Calculated properties

[r2SCAN] In₂Pd₃Ca (space group P6mm): net spin moment = 0.00 μ_B/atom